## Li2RhCl6 in P21/c, monoclinic
r2SCAN results
electron density of states mass: 14 m_e
effective density of conduction states at 300 K: 1.3e+21 per cm³
distance to the next conduction band of its spin: 0.00 eV
hole mass: 7.2 m_e
hole density of states mass: 11 m_e
effective density of valence states at 300 K: 9e+20 per cm³

## BaAg2PdF6 in C2/m, Ba vacancy
r2SCAN with HSE06 band edges results
transition level above valence band (0/-1): 1.27 eV
transition level below conduction band (0/-1): 2.02 eV
transition level above valence band (-1/-2): 1.81 eV
transition level below conduction band (-1/-2): 1.48 eV

## Tl5LaSe4 in C2/m
HSE06 results
computed band gap: 0.8 eV

## Sc3Co2Si3 in Cmcm, orthorhombic, Sb replacing Si (Sb(Si)) (next to 3 Co, 5 Sc and 1 Si), 1 in 18
r2SCAN results
density of states within about 0.4 eV of the Fermi level: 0.591 states/eV per atom

## calcium ferrite (CaFe2O4) in Cmcm, orthorhombic
r2SCAN+U results
mean on site force constant (Ca): 159 N/m
mean on site force constant (Fe): 225 N/m
mean on site force constant (O): 173 N/m

## SrTa4O11 in P6322, hexagonal, Mo replacing Ta (Mo(Ta)) (site 2 of 2), 1 in 8
HSE06 results
remark: doubtful
largest spin moment on one atom: 0.609 μB

## Na3Li3Cr2F12 in Ia-3d
r2SCAN+U results
site moments (Cr): 2.42 μB

## Ni(BF4)F in C2/c, (100) surface, ending in F over NiBF3
r2SCAN+U results
moment within spheres of topmost atoms (Ni): 1.72 μB